| Formula | Space group | System | Functional | Electrons' conductivity mass on HSE06's bands [mₑ] |
|---|---|---|---|---|
| rhombohedral TbHI₂ | R3m, rhombohedral | - | a thermal average over PBEsol's bands (fitted to HSE06's) | 0.793 |
| orthorhombic ordered Ge₀.₁₂₅Si₀.₈₇₅C | Pmm2, orthorhombic | carriers: both | a thermal average over PBEsol's bands (fitted to HSE06's) | 0.309 |
| Mg3CdO4 | Cmmm | carriers: electrons | a thermal average over PBEsol's bands (fitted to HSE06's) | 0.316 |
| CuBe2BSe4 | I-42m | carriers: electrons | a thermal average over PBEsol's bands (fitted to HSE06's, with spin-orbit coupling) | 0.463 |